DFT results

r2SCAN+U fit to orders, Monte Carlo run on MgVO3 [Cc] finished: TC (energy-mapping method) = 70 K
r2SCAN+U fit to orders, Monte Carlo run on KV4O8 [C2/m], transition: Curie finished: TC (energy-mapping method) = 117 K
r2SCAN+U fit to orders, Monte Carlo run on manganese sesquioxide (Mn2O3) [Cc], transition: Curie finished: TC (energy-mapping method) = 176 K [experiment: Mn2O3 (γ, tetragonal spinel-like, I41/amd): Curie temperature = 39 K]
r2SCAN+U fit to orders, Monte Carlo run on MnReCl6 [R3], transition: Curie finished: TC (energy-mapping method) = 130 K